DFT results

Calculations on VNi2Rh6 (space group C2/m) with DFT-r2SCAN (remark: metallic, and in good metals electrons carry most of the heat) yield a bulk over shear modulus of 1.97, a longitudinal sound speed of 6.10 km/s, a transverse sound speed of 3.36 km/s, a mean sound speed of 3.74 km/s, a Debye temperature of 474 K and a minimum lattice thermal conductivity of 1.3 W/(m K).
Calculations on C$_4$H$_{12}$O$_3$P$_2$ (space group C2/c) with r2SCAN+rVV10 yield a bulk over shear modulus of 1.63, a longitudinal sound speed of 3.86 km/s, a transverse sound speed of 2.24 km/s, a mean sound speed of 2.49 km/s, a Debye temperature of 356 K and a minimum lattice thermal conductivity of 1.1 W/(m K).